Formula; Space group; Case; Theory; Remark; Result
LaAuO3; Pbcm, orthorhombic; -; r2SCAN (on a learned potential's structures, which DFT didn't relax again where its forces were small, with any size correction from that potential's own relaxations); here with no correction for the supercell's size; 3D O vacancy migration barrier 1.43 eV
FeOBr; Pmmn; double counting: following, kelvin: 600; r2SCAN+DMFT at 600 K; -; magnetic-ion share of the DMFT DOS at the gap edge where that share is smaller (0 if gapless or if a wide band sets the gap) 36 %
BaYAgSe3; Cmcm, orthorhombic; Zr at the Y position; r2SCAN+rVV10 with HSE06 band edges; further charges may be stable; "charge-state transition level (+1/0) referenced to the VBM 1.42 eV; charge-state transition level (+1/0) under the CBM 0.66 eV"
scheelite-type CaMoO4; I41/a, tetragonal; Tb at the Ca position; HSE06; further charges may be stable; emission linewidth at 300 K for hole capture by the 0 charge state 0.72 eV